Formula	Space group	Functional	Result
Ag2Cs2HfS2Se2	C2, #5	rev-vdW-DF2	conventional cell volume 547.3 Å³; number of formula units Z 2; volume per atom 30.40 Å³
GaO4TlZn	R3m, #160	GGA-PBEsol	cell volume V (hexagonal axes, Z = 3) 257.7 Å³